Calculated properties

Task: estimate the r2SCAN+U+rVV10 result for monoclinic V2MoO7 (P21/c, monoclinic).
Answer: largest atomic moment 0.80 μB, magnetisation 0.00 T and lead of parallel spins over the best other order -3 meV per magnetic atom

Task: estimate the r²SCAN result for cubic TaCoZn2 (F-43m, cubic).
Answer: largest atomic moment 0.92 μB, magnetisation 0.00 T, size of the spin polarisation at Fermi level 0.00 % and lead of parallel spins over the best other order -36.9 meV per magnetic atom